Calculated properties

When Bi2ClLuO4 [P4/mmm] is calculated with MACE-MPA-0 (machine-learned potential), the unit-cell volume (8 atoms) is 134.9 Å³.
We ran HSE03 on Co6HfSi6TaTi [Fmm2] and found that its unit-cell volume (60 atoms) is 754.4 Å³.